| formula | symmetry | system | theory | remark | result |
|---|---|---|---|---|---|
| MgRhCuAu | Pmmm | - | DFT (r2SCAN) | - | C<sub>44</sub> 84.7 GPa; C<sub>55</sub> 84.9 GPa; C<sub>66</sub> 79.7 GPa |
| ZnCu<sub>2</sub>SiTeS<sub>3</sub> | Cm | substitutional N impurity at the Te site, growth conditions giving the lowest defect formation energy | r2SCAN with HSE06 band edges | - | ΔE<sub>f</sub>(q = 0) with the Fermi energy at the VBM 3.18 eV; ΔE<sub>f</sub>(q = -1) with the Fermi energy at the VBM 3.29 eV |
| yttrium zinc sulfide Y<sub>2</sub>ZnS<sub>4</sub> | Pnma | (121) face, top layer S, then 2 S, from the bulk band edges | hybrid DFT (HSE06) | - | surface ionization potential (IP) 6.81 eV |
| Sr2PdPtSn6 | Amm2 | - | PET-OMAD-S (machine-learned potential) | without LO-TO splitting | highest phonon wavenumber at q = 0 (without LO–TO splitting) 202 cm⁻¹ |
| Ga<sub>2</sub>PbI<sub>2</sub>Br<sub>2</sub> | C2/m | - | r2SCAN+rVV10 | - | E<sub>hull</sub> 105 meV/atom; crystal binding energy relative to isolated atoms 2.72 eV atom⁻¹; D<sub>calc</sub> 5.03 g/cm3; spin-orbit-corrected formation energy per atom -0.535 eV atom⁻¹ |
| yttrium zirconium phosphide Y<sub>5</sub>ZrP<sub>6</sub> | C2/m | - | DFT (r2SCAN) | - | K<sub>0</sub> 98 GPa |
| ZrPO<sub>4</sub>F | C2/c | antisite O on the F sublattice | r2SCAN with HSE06 band edges | further charges may be stable | N<sub>unpaired</sub> (q = 0) 1; N<sub>unpaired</sub> (q = -1) 0.00 |
| hexagonal La<sub>2</sub>O<sub>3</sub> | P-3m1 | O 1s core level | hybrid DFT (HSE06) | - | electron binding energy with the valence band edge E<sub>v</sub> taken as zero 525.81 eV |
| amorphous Ta71Zr18Al6Si5 oxide | - | - | r2SCAN+rVV10 | a learned potential made the glass | high-frequency dielectric constant 4.09; ε<sub>s</sub> 18.9 |
| YGeNO<sub>2</sub> | Imma | - | BLYP | doubtful: it includes the strain energy of another functional's geometry | ΔH<sub>f</sub> -1.68 eV atom⁻¹ |
| La2CuAgSi2 | P-6m2 | - | DFT (r2SCAN) | - | size of the Cu NMR quadrupolar coupling C<sub>Q</sub> 44.3 MHz; highest-frequency Cu NQR line 22.1 MHz; EFG V<sub>zz</sub> (Ag) 22.2 ×10²¹ V/m²; (V<sub>xx</sub> − V<sub>yy</sub>)/V<sub>zz</sub> at the Ag site 0.00 |
| titanium palladium silicide TiPdSi | Pnma | - | DFT (r2SCAN) | - | ΔH<sub>f</sub> -0.87 eV atom⁻¹ |